| compound | space group | method | undoped Seebeck coefficient with scattering by density of states (900 K) [μV/K] |
|---|---|---|---|
| BaLaCuTeSe2 | Cmcm | HSE06 + spin-orbit coupling | -475 |